DFT results

Compound	Symmetry	Method	Maximum integrated spin magnetization within an atomic sphere [μ_B]	Average spin splitting within 1 eV below the valence band maximum [eV]	Splitting between spin-up and spin-down bands averaged over the bottom 1 eV of empty states [eV]
SrAgP2O7	P21/c	r2SCAN	0.49	0.007	0.003